Simulation summary

Compound  Space group  System  Method  Remark  Result
CdZnTe2  P3m1  Cd on Zn's site, in the growth that favours it most  r²SCAN+rVV10 with HSE06 band edges  -  formation energy in the 0 charge state with the Fermi level at the valence band maximum -0.09 eV
Lu3ScO6  R-3, No. 148  Lu_i center, at the defect's most favorable μ limit  r²SCAN with HSE06 band edges  -  formation energy in the +3 charge state with the Fermi level at the valence band maximum -8.54 eV; formation energy in the +2 charge state with the Fermi level at the valence band maximum -4.78 eV; formation energy in the +1 charge state with the Fermi level at the valence band maximum -0.52 eV; formation energy in the 0 charge state with the Fermi level at the valence band maximum 4.88 eV; formation energy in the -1 charge state with the Fermi level at the valence band maximum 10.48 eV; formation energy in the -2 charge state with the Fermi level at the valence band maximum 17.38 eV
MgHgSn2As4  I-4, No. 82  Vac_Mg center, at the defect's most favorable μ limit  r²SCAN+rVV10 with HSE06 band edges  further charges may be stable  formation energy in the +1 charge state with the Fermi level at the valence band maximum 1.61 eV; formation energy in the 0 charge state with the Fermi level at the valence band maximum 1.80 eV; formation energy in the -2 charge state with the Fermi level at the valence band maximum 2.20 eV
Sr3Ga4O9  P-1, No. 2  H_i center, at the defect's most favorable μ limit  r²SCAN with HSE06 band edges  -  formation energy in the +1 charge state with the Fermi level at the valence band maximum -2.03 eV; formation energy in the -1 charge state with the Fermi level at the valence band maximum 5.27 eV
Ti2Ni2GaSb  I-42d, No. 122  Vac_Ti center, at the defect's most favorable μ limit  r²SCAN with HSE06 band edges  further charges may be stable  formation energy in the 0 charge state with the Fermi level at the valence band maximum 3.03 eV; formation energy in the -1 charge state with the Fermi level at the valence band maximum 3.43 eV; formation energy in the -2 charge state with the Fermi level at the valence band maximum 3.97 eV; formation energy in the -3 charge state with the Fermi level at the valence band maximum 4.58 eV; formation energy in the -4 charge state with the Fermi level at the valence band maximum 5.33 eV
3R-MoSeS  R3m, No. 160  Vac_S center, at the defect's most favorable μ limit  r²SCAN+rVV10 with HSE06 band edges  -  formation energy in the +1 charge state with the Fermi level at the valence band maximum 2.25 eV; formation energy in the 0 charge state with the Fermi level at the valence band maximum 1.76 eV; formation energy in the -1 charge state with the Fermi level at the valence band maximum 2.63 eV; formation energy in the -2 charge state with the Fermi level at the valence band maximum 3.94 eV
Ba2Mg3F10  C2/m, No. 12  H_i center, at the defect's most favorable μ limit  r²SCAN with HSE06 band edges  -  formation energy in the +1 charge state with the Fermi level at the valence band maximum -3.57 eV; formation energy in the -1 charge state with the Fermi level at the valence band maximum 8.84 eV
V2O3(SeO4)2  C2/c, No. 15  H_i center, Δμ from equilibrium with the host's decomposition products  r²SCAN with HSE06 band edges  -  formation energy in the +1 charge state with the Fermi level at the valence band maximum -1.68 eV; formation energy in the 0 charge state with the Fermi level at the valence band maximum 0.76 eV; formation energy in the -1 charge state with the Fermi level at the valence band maximum 5.44 eV
Ca3Ga2N4  C2/c, No. 15  Ga_i center, at the defect's most favorable μ limit  r²SCAN with HSE06 band edges  -  formation energy in the +2 charge state with the Fermi level at the valence band maximum 1.80 eV; formation energy in the +1 charge state with the Fermi level at the valence band maximum 3.34 eV; formation energy in the 0 charge state with the Fermi level at the valence band maximum 5.84 eV; formation energy in the -1 charge state with the Fermi level at the valence band maximum 7.97 eV; formation energy in the -2 charge state with the Fermi level at the valence band maximum 10.39 eV
AsSe2  C2  O on Se's site, site 4c at 0.2 0.38 0.35, in the growth that favours it most  r²SCAN+rVV10 with HSE06 band edges  further charges may be stable  formation energy in the 0 charge state with the Fermi level at the valence band maximum 0.54 eV
6H-ZnS  P63mc  S on Zn's site, site 2a at 0 0 0, in the growth that favours it most  r²SCAN with HSE06 band edges  -  formation energy in the +2 charge state with the Fermi level at the valence band maximum 1.42 eV; formation energy in the +1 charge state with the Fermi level at the valence band maximum 1.67 eV; formation energy in the 0 charge state with the Fermi level at the valence band maximum 2.35 eV; formation energy in the -1 charge state with the Fermi level at the valence band maximum 4.31 eV; formation energy in the -2 charge state with the Fermi level at the valence band maximum 6.47 eV
rhombohedral Ca3SiO5  -  F_O center, Wyck. 3a, frac. coords. 0 0 0.94, most defect-favoring growth limit  r²SCAN with HSE06 band edges  further charges may be stable; The perfect crystal gains by a distortion that a defect or a carrier set off in another calculation, so it is probably unstable at 0 K, and these numbers are for the undistorted form  formation energy in the +1 charge state with the Fermi level at the valence band maximum -3.56 eV
Cu3In2GaSe6  C2, No. 5  Mg_Cu center, Wyckoff position 2b at (0, 0.25, 0.5), most favourable chemical potential limit for the defect  r²SCAN with HSE06 band edges  -  formation energy in the +1 charge state with the Fermi level at the valence band maximum -0.37 eV; formation energy in the 0 charge state with the Fermi level at the valence band maximum 0.57 eV
SrBi2Nb2O9  Cmc21  N on O's site, site 8b at 0.08 0.48 0.2, in the growth that favours it most  r²SCAN with HSE06 band edges  further charges may be stable  formation energy in the +3 charge state with the Fermi level at the valence band maximum -0.26 eV; formation energy in the +2 charge state with the Fermi level at the valence band maximum 1.17 eV; formation energy in the +1 charge state with the Fermi level at the valence band maximum 2.67 eV; formation energy in the 0 charge state with the Fermi level at the valence band maximum 3.94 eV; formation energy in the -1 charge state with the Fermi level at the valence band maximum 5.18 eV
BaCu6Ge2S8  Pbcm  La on Ba's site, in the growth that favours it most  r²SCAN with HSE06 band edges  further charges may be stable  formation energy in the +1 charge state with the Fermi level at the valence band maximum -0.17 eV; formation energy in the 0 charge state with the Fermi level at the valence band maximum 1.57 eV; formation energy in the -1 charge state with the Fermi level at the valence band maximum 3.13 eV
KCa4(BO3)3  Ama2, No. 40  Tb_Ca center, Wyck. 4a, frac. coords. 0 0 0.47, most defect-favoring growth limit  r²SCAN with HSE06 band edges  -  formation energy in the +1 charge state with the Fermi level at the valence band maximum -3.90 eV; formation energy in the -1 charge state with the Fermi level at the valence band maximum 7.35 eV
Cu2GaBS4  I-4, No. 82  Mg_Cu center, 2c site (0, 0.5, 0.25), most favorable growth conditions for this defect  r²SCAN with HSE06 band edges  -  formation energy in the +1 charge state with the Fermi level at the valence band maximum 0.02 eV; formation energy in the -1 charge state with the Fermi level at the valence band maximum 4.71 eV
ordered Hg0.25Cd0.75Se  Pmn2_1, No. 31  Vac_Hg center, at the defect's most favorable μ limit  r²SCAN+rVV10 with HSE06 band edges  further charges may be stable  formation energy in the +4 charge state with the Fermi level at the valence band maximum 2.41 eV; formation energy in the +2 charge state with the Fermi level at the valence band maximum 1.57 eV; formation energy in the 0 charge state with the Fermi level at the valence band maximum 2.12 eV; formation energy in the -1 charge state with the Fermi level at the valence band maximum 2.30 eV; formation energy in the -2 charge state with the Fermi level at the valence band maximum 2.95 eV
Cu2AlBSe4  I-4, No. 82  N_Se center, at the defect's most favorable μ limit  r²SCAN with HSE06 band edges  -  formation energy in the 0 charge state with the Fermi level at the valence band maximum 3.57 eV; formation energy in the -1 charge state with the Fermi level at the valence band maximum 3.67 eV
Bi2(SeO3)3  P2_1/c, No. 14  F_O center, site 4e, (x, y, z) = (0.06, 0.05, 0.43), μ limit with the lowest defect E_form  r²SCAN with HSE06 band edges  -  formation energy in the +1 charge state with the Fermi level at the valence band maximum -1.46 eV; formation energy in the 0 charge state with the Fermi level at the valence band maximum 1.08 eV; formation energy in the -1 charge state with the Fermi level at the valence band maximum 3.64 eV
LaCuOS  P4/nmm  Zr on La's site, in the growth that favours it most  r²SCAN with HSE06 band edges  -  formation energy in the +1 charge state with the Fermi level at the valence band maximum -0.01 eV; formation energy in the 0 charge state with the Fermi level at the valence band maximum 1.60 eV; formation energy in the -1 charge state with the Fermi level at the valence band maximum 3.59 eV
LiInMo3O8  P3m1  Li on In's site, in the growth that favours it most  r²SCAN with HSE06 band edges  further charges may be stable  formation energy in the -1 charge state with the Fermi level at the valence band maximum 3.38 eV; formation energy in the -2 charge state with the Fermi level at the valence band maximum 4.38 eV
Ba2YGaTe5  Cmc2_1, No. 36  Ga_Y center, at the defect's most favorable μ limit  r²SCAN+rVV10 with HSE06 band edges  -  formation energy in the +2 charge state with the Fermi level at the valence band maximum 1.07 eV; formation energy in the +1 charge state with the Fermi level at the valence band maximum 1.26 eV; formation energy in the 0 charge state with the Fermi level at the valence band maximum 0.85 eV; formation energy in the -1 charge state with the Fermi level at the valence band maximum 2.07 eV; formation energy in the -2 charge state with the Fermi level at the valence band maximum 3.29 eV
KNa2P3O9  P-1  Ca on Na's site, site 2i at 0.23 0.93 0.83, in the growth that favours it most  r²SCAN with HSE06 band edges  -  formation energy in the +1 charge state with the Fermi level at the valence band maximum -3.54 eV; formation energy in the -1 charge state with the Fermi level at the valence band maximum 5.82 eV
Dy2OS2  Pnma, No. 62  N_S center, 4c site (0.4, 0.25, 0.01), most favorable growth conditions for this defect  r²SCAN with HSE06 band edges  further charges may be stable  formation energy in the +1 charge state with the Fermi level at the valence band maximum 3.58 eV; formation energy in the 0 charge state with the Fermi level at the valence band maximum 2.74 eV; formation energy in the -1 charge state with the Fermi level at the valence band maximum 3.50 eV
La6MoO12  R-3, No. 148  La_i center, at the defect's most favorable μ limit  r²SCAN with HSE06 band edges  further charges may be stable  formation energy in the +3 charge state with the Fermi level at the valence band maximum -4.63 eV; formation energy in the +2 charge state with the Fermi level at the valence band maximum -2.08 eV; formation energy in the +1 charge state with the Fermi level at the valence band maximum 0.93 eV
MgHf2O5  Cmcm  interstitial Hf, in the growth that favours it most  r²SCAN with HSE06 band edges  further charges may be stable  formation energy in the +2 charge state with the Fermi level at the valence band maximum -6.01 eV; formation energy in the +1 charge state with the Fermi level at the valence band maximum -1.13 eV
Y4Zr3O12  P-1  O vacancy, site 2i at 0.17 0.43 0.57, in the growth that favours it most  r²SCAN with HSE06 band edges  further charges may be stable  formation energy in the +2 charge state with the Fermi level at the valence band maximum -7.04 eV; formation energy in the +1 charge state with the Fermi level at the valence band maximum -3.19 eV; formation energy in the 0 charge state with the Fermi level at the valence band maximum 1.04 eV; formation energy in the -1 charge state with the Fermi level at the valence band maximum 6.11 eV; formation energy in the -2 charge state with the Fermi level at the valence band maximum 11.21 eV
ordered Mg0.25Cd0.75S  P-43m, No. 215  Li_Cd center, at the defect's most favorable μ limit  r²SCAN+rVV10 with HSE06 band edges  -  formation energy in the +1 charge state with the Fermi level at the valence band maximum 1.00 eV; formation energy in the 0 charge state with the Fermi level at the valence band maximum 1.27 eV; formation energy in the -1 charge state with the Fermi level at the valence band maximum 1.79 eV
β-RuP4  -  Se_P center, 2i site at (0.18, 0.16, 0.78), under the growth conditions most favorable for the defect  r²SCAN with HSE06 band edges  further charges may be stable  formation energy in the +1 charge state with the Fermi level at the valence band maximum -0.13 eV; formation energy in the 0 charge state with the Fermi level at the valence band maximum 1.78 eV
CaSiO3-walstromite  -  H_i center, at the defect's most favorable μ limit  r²SCAN with HSE06 band edges  -  formation energy in the +1 charge state with the Fermi level at the valence band maximum -2.05 eV; formation energy in the 0 charge state with the Fermi level at the valence band maximum 3.21 eV; formation energy in the -1 charge state with the Fermi level at the valence band maximum 6.57 eV
orthorhombic Ca2Sn  -  Na_Ca center, 4c site (0.16, 0.25, 0.57), most favorable growth conditions for this defect  r²SCAN with HSE06 band edges  -  formation energy in the 0 charge state with the Fermi level at the valence band maximum 0.13 eV; formation energy in the -1 charge state with the Fermi level at the valence band maximum 0.14 eV